Calculated properties

InSnSb (space group P3m1, no. 156), Sn-site Ga (GaSn), dopant: Ga, 25%; r²SCAN-L; mean density of states in a window of roughly ±0.4 eV centred on EF: 0.377 states/eV per atom